Hf₄SiGe₃ (Pm, monoclinic) was studied in AM05, where its cell volume equals 139.9 Å³, its number of formula units Z equals 1 and its volume per atom equals 17.49 Å³.
Within r2SCAN+rVV10, the strontium tin sulfide Sr₂SnS₄ (Ama2, orthorhombic) is found to have a unit cell volume (28 atoms) of 748.2 Å³.
Within r2SCAN+rVV10, the plutonium telluride PuTe₃ (Cmcm, orthorhombic) is found to have a unit cell volume (16 atoms) of 487.7 Å³.
La2Au3AlSn4 (P-4m2) was studied in r²SCAN, where its volume of the conventional unit cell equals 244.9 Å³, its number of atoms in the cell equals 10 and its volume per atom equals 24.49 Å³.
CaGe2 (I4/mmm) was studied in WC, where its unit cell volume (6 atoms) equals 141.7 Å³ and its volume per atom equals 23.61 Å³.
the lanthanum cobalt silicide LaCoSi (I4₁md, tetragonal) was studied in r2SCAN+rVV10, where its unit-cell volume equals 239.0 Å³, its number of formula units Z equals 4 and its volume per atom equals 19.91 Å³.
Ti₂InAl intermetallic (P4/mmm, tetragonal) was studied in r2SCAN+SOC, where its unit-cell volume equals 69.90 Å³ and its number of formula units Z equals 1.
Within r²SCAN, the iron nickel sulfide FeNi₂S₄ (C2/m, monoclinic) (remark: doubtful: it relaxed to a cell whose proportions differ from the given one's by over 8%) is found to have a conventional cell volume of 216.0 Å³ and a number of formula units Z of 2.